At the HSE level, tetragonal Cs2AuH5 in I4mm ((001) biaxial strain, ε∥ = -3%, ε⊥ = 0) shows a theoretical band gap Eg of 2.21 eV.
According to GGA-PBEsol, BaBiPO6 in P312 has a volume per atom of 14.5 A^3/atom.
According to HSE, CdTiSO6 in P312 has a theoretical band gap Eg of 3.59 eV.
According to GGA-PBEsol, the (110) facet of orthorhombic W2Pt3Pd in Pmm2 (d_slab = 4.5 Å) has an electronic density of states near the Fermi level (within about 0.2 eV) of 0.824 states/eV per atom.
According to HSE, GeAsP in C2 has a theoretical Eg (monolayer) of 2.50 eV.
According to HSE06+SOC, Ag2InAlTe4 in I-4 has a thermoelectric power of the undoped crystal at 900 K with density-of-states scattering of -734 uV/K.
At the r²SCAN level, tetragonal LaAu2F8 in I422 shows an E_coh per atom of 3.89 eV/atom, a crystal density of 6.22 g/cm³ and a ΔEf with SOC of -2.283 eV/atom.
According to r²SCAN, hexagonal CaFeOS in P6_3mc has an elastic stiffness C11 of 127 GPa, an elastic stiffness C12 of 56.5 GPa, an elastic stiffness C13 of 58.3 GPa, an elastic stiffness C33 of 101 GPa and an elastic stiffness C44 of 33.5 GPa.
According to r²SCAN, cubic Fe2Al3Si in Fd-3m has a shear modulus of elasticity of 94.9 GPa, a Young's modulus E of 231 GPa, a Poisson coefficient of 0.22, a crystal density of 4.75 g/cm³, a modulus of hydrostatic compression of 136 GPa and an elastic anisotropy (universal index) of 0.02.
At the r²SCAN level, tetragonal Hf2NiAu3 in P4mm shows a hafnium 5d density of states at the Fermi energy per eV per hafnium atom of 0.40, a nickel 3d density of states at the Fermi energy per eV per nickel atom of 0.15 and a gold 5d density of states at the Fermi energy per eV per gold atom of 0.033.
According to r²SCAN, rhombohedral Zr3InN in R-3c has an imaginary dielectric function ε2 (interband only) at 0.5 eV of 68, an imaginary dielectric function ε2 (interband only) at 0.75 eV of 41, an imaginary dielectric function ε2 (interband only) at 1 eV of 34, an imaginary dielectric function ε2 (interband only) at 1.25 eV of 26, an imaginary dielectric function ε2 (interband only) at 1.5 eV of 20 and an imaginary dielectric function ε2 (interband only) at 2 eV of 16.
At the r2SCAN+SOC level, orthorhombic Fe3Si in Immm shows a spin magnetisation of 1.85 T. When Fe3Si (Fm-3m) is measured, the saturation magnetisation is 1.24 T.
At the r²SCAN level, Rb2PdF6 in P-3m1 (at 5 GPa) shows a static k value of 4.6.
At the r²SCAN level, Ti5TaC6 in C2/m shows an average frequency weighted by the Ti partial VDOS of 299 cm^-1, an average frequency weighted by the Ta partial VDOS of 165 cm^-1 and an average frequency weighted by the C partial VDOS of 598 cm^-1.
According to r2SCAN+U, monoclinic LaMoO4 in C2/c has a theoretical band gap Eg of 1.12 eV.
At the HSE level, W on Sb's site in Sr2GaSbO6 in I4/m shows a (+/0) donor level above the valence band of 3.22 eV and a (+/0) donor level below the conduction band of 0.01 eV.
At the r²SCAN level, rhombohedral CuZnTi(PO4)3 in R3c shows a mean net atomic charge of Cu from Bader analysis of 1.63 e, a mean net atomic charge of Zn from Bader analysis of 1.48 e, a mean net atomic charge of Ti from Bader analysis of 2.44 e, a mean net atomic charge of P from Bader analysis of 3.90 e and a mean net atomic charge of O from Bader analysis of -1.44 e.
At the r2SCAN+U and HSE06 level, monoclinic Sr2Ni(SeO3)2Cl2 in P2_1/c shows a highest infrared-active longitudinal optical mode frequency of 854 cm^-1.
At the r²SCAN level, Fe-Co-B glass (15 at.% Co and 13 at.% B, balance Fe) (remark: a learned potential made the glass) shows a volumetric mass density of 7.62 g/cm³.
At the r²SCAN level, a neutral O vacancy in NH4BPO4F in P213 (site 12b at 0.05 0.79 0.86, O-rich) shows an unrelaxed E_form of 6.03 eV and a change in total magnetic moment of 0.0 μ_B.
At the HSE06+SOC level, the junction between GaSb0.1875As0.8125 and Ga0.875Al0.125As on Ga0.875Al0.125As(110) shows a conduction-band offset (Ga0.875Al0.125As minus GaSb0.1875As0.8125) of 0.011 eV, a valence-band offset (GaSb0.1875As0.8125 minus Ga0.875Al0.125As) of 0.385 eV, a theoretical band gap of GaSb0.1875As0.8125 of 1.040 eV and a theoretical band gap of Ga0.875Al0.125As of 1.436 eV.
According to r2SCAN+SOC, RbPbPaS4 in Imma has a VB spin splitting of 0.00 meV, a coefficient α of the SOC-induced valence-band spin splitting of 0.00 eV Å, a conduction-electron spin splitting of 0.00 meV and a spin-splitting parameter α of the conduction band of 0.00 eV Å.
At the r²SCAN level, trigonal CaAlSiH in P3m1 (300 K) shows a cubic-to-harmonic force ratio in percent at classical thermal displacements of 19, a percentage share of four-phonon interactions in the scattering of heat-conducting phonons of 14 and an off-diagonal contribution to lattice thermal conductivity in percent of 1.
According to GGA-PBEsol, tetragonal Mg2Sc2Cu in I4/mmm (remark: without LO-TO splitting) has a highest-frequency Γ mode without LO–TO splitting of 262 cm^-1.
At the HSE level, substitutional Al on the B site (6-fold site) in hexagonal IrB3 in P6_3/mmc (1 of 54 replaced) shows an electronic density of states near the Fermi level (within about 0.4 eV) of 0.311 states/eV per atom.
At the G₀W₀@r2SCAN level, rhombohedral ScTaC2 in R-3m shows a G0W0 electron lifetime at 2 eV of 16.5 fs, a λ_IMFP of electrons at an energy of 2 eV (G0W0) of 10.2 nm, a λ_IMFP of electrons at an energy of 5 eV (G0W0) of 1.6 nm, a G0W0 quasiparticle lifetime of holes 2 eV below the Fermi level of 9.2 fs and an inelastic mean free path (IMFP) of 2 eV holes from G₀W₀ of 4.6 nm.
According to r²SCAN, La5Ni6Al11 in Cmmm has an electron occupation of the 5d subshell per lanthanum atom of 2.4, an occupied La 5d band centre relative to EF of -2.64 eV, an electron occupation of the 4f subshell per lanthanum atom of 0.2, an occupied La 4f band centre relative to EF of -1.76 eV, an electron occupation of the 3d subshell per nickel atom of 8.9 and an occupied Ni 3d band centre relative to EF of -2.24 eV.
At the WC level, rhombohedral CaAgZn2 in R3m shows an E_form of -0.21 eV/atom.
According to HSE, a complex of substitutional C on the As site and substitutional Zn on the Ga site in zinc-blende GaAs in F-43m (remark: shallow levels aren't counted) has a most favorable charge state for all EF from VBM to CBM of -2 e.
According to r²SCAN, monoclinic K4Nb2O7 in C2/m has an electron effective mass for density of states calculations of 0.64 mₑ, an effective density of states for electrons at T = 300 K of 1.3e+19 cm^-3, an energy separation between the two lowest conduction bands of 0.43 eV, a hole effective mass of 5.4 mₑ, a hole DOS effective mass of 4.3 mₑ and a VB effective density of states at 300 K of 2.2e+20 cm^-3.
According to r²SCAN, tetragonal SrCuAuGe2 in I-4m2 has a Poisson coefficient of 0.31, a crystal density of 8.20 g/cm³ and a modulus of hydrostatic compression of 80.0 GPa.
According to r²SCAN, orthorhombic AgZnAl14 in Amm2 has an optical absorption per unit volume of a small spherical particle in water between 400 and 700 nm of 2.7 μm²/μm³ and an optical absorption per unit volume of a small spherical particle in water between 700 and 1350 nm of 0.90 μm²/μm³.